DFT results

We ran DFT-r2SCAN on Y4CuAu3 in Pmm2 and found that its nearest-neighbour Cu–Au distance is 2.86 angstrom, its nearest-neighbour Y–Cu distance is 2.97 angstrom, its nearest-neighbour Y–Au distance is 2.98 angstrom and its dNN(Au–Au) is 2.99 angstrom.

When PbCaBr₄ in C2/m, no. 12 is calculated with DFT-HSE06, the theoretical Eg (1L) is 4.25 eV.

We ran DFT-r2SCAN on nickel titanium (TiNi) in Pnma, no. 62 and found that its magnitude of e²qQ/h at the Ni site is 11.9 MHz and its highest Ni NQR frequency is 6.13 MHz.

We ran DFT-r2SCAN on Ta6SnSb in Pm-3 and found that its D(EF) with spin-orbit interaction is 0.80 per eV per atom.

We ran DFT-r2SCAN on TbRuSi in Pnma and found that its shear modulus G is 56.1 GPa, its Young's modulus E is 148 GPa, its Poisson coefficient is 0.32, its density is 8.92 g cm⁻³, its bulk modulus under hydrostatic loading is 138 GPa and its AU is 0.72.

We ran DFT-r2SCAN on Mg4RuPtSi2 in P-6m2 and found that its DOS at EF is 0.18 per eV per atom.

When a selenium-site vacancy in MgCu₂SiSe₄ in Pmn2₁, no. 31 (2a site at x = 0, y = 0.35, z = 0.89, growth conditions giving the lowest defect formation energy) is calculated with r²SCAN with HSE06 band edges (remark: further charges may be stable), the defect formation enthalpy with the Fermi energy at midgap is 2.29 eV.

We ran r²SCAN with spin–orbit coupling on p-type transport in GaBiSe₃ in Ama2, no. 40 (remark: The undoped crystal's own electrons and holes change the coefficient by 10 μV/K or more up to 10¹⁸ per cm³ at 900 K, and the second set's often at heavier doping and lower temperature too. Those values hang on the gap, and on giving electrons and holes the same relaxation time. r2SCAN usually makes a gap too narrow. HSE06 gives these bands a gap of 1.48 eV) and found that its 300 K Seebeck coefficient when doped to 1e+18 carriers per cubic centimeter is 579 μV K⁻¹, its 300 K Seebeck coefficient when doped to 1e+19 carriers per cubic centimeter is 384 μV K⁻¹, its 300 K Seebeck coefficient when doped to 1e+20 carriers per cubic centimeter is 213 μV K⁻¹ and its 300 K Seebeck coefficient when doped to 1e+21 carriers per cubic centimeter is 78 μV K⁻¹.

We ran r²SCAN+rVV10 on C₁₄H₁₇BrCl₂N₂S in P1̄, no. 2 and found that its formation energy is -0.14 eV/atom.

We ran DFT-HSE06 on diffusion of aluminum-site silicon via aluminum vacancies in aluminum oxide (Al₂O₃) in R3̄c, no. 167 (corundum, q = -2) and found that its ΔEm for migration in the (0 0 1) plane is 2.39 eV and its highest saddle-point energy for solute jumps is 2.39 eV.

When Ir₂Y₃ in R3̄c, no. 167 is calculated with DFT-r2SCAN, the 450 nm reflectance is 49 %, the 550 nm reflectance is 47 %, the 633 nm reflectance is 48 % and the 650 nm reflectance is 48 %.

When PtIrNiMn in Pmmm, no. 47 (at the lattice parameters of VNiIrPt) is calculated with PET-OMat-S (machine-learned potential), the lowest zone-centre optic mode frequency (negative when imaginary) is 115.4 cm-1.